First-principles data

compound & space group & functional & result \\
\hline
Ba2Si3 & Imm2 & MACE-MPA-0 (machine-learned potential) & cell volume (Z = 2) 302.8 Å³ \\
CaZn2Ga & Amm2 & r2SCAN & unit cell volume 302.4 Å³; number of formula units Z 4 \\
Li2TlMgSbSe4 & R3m & r²SCAN+rVV10 & cell volume V (hexagonal axes, 27 atoms) 646.4 Å³ \\
Ge2ZrTiO6 & Pmm2 & PBEsol & volume of the unit cell 130.1 Å³; number of formula units Z 1 \\
NiCu5 & C2/m & PET-OMat-S (machine-learned potential) & cell volume 138.9 Å³; number of formula units Z 2; volume per atom 11.58 Å³ \\
Al2S3 & Cc & PET-OMAD-S+D3(BJ) (machine-learned potential) & cell volume V 402.8 Å³; number of formula units Z 4 \\
ZrTa2Mn9 & R-3m & r2SCAN & volume of the conventional unit cell (hexagonal axes) 527.8 Å³; number of formula units Z 3; volume per atom 14.66 Å³ \\
hcp In & P63/mmc & r2SCAN & unit cell volume 53.08 Å³; number of atoms in the cell 2; volume per atom 26.54 Å³ \\
La4WAs2Te & P2/m & HSE06 & volume of the unit cell 243.4 Å³; number of formula units Z 1 \\
BaAg2SiTe2S2 & Fmm2 & r²SCAN+rVV10 & volume of the conventional unit cell 861.1 Å³; number of formula units Z 4 \\
TiWSe4 & P-6m2 & r²SCAN+rVV10 & unit cell volume (Z = 1) 128.4 Å³; volume per atom 21.41 Å³ \\
SrCu2O4 & Pbcm & HSE06 & volume of the conventional unit cell (Z = 4) 362.9 Å³ \\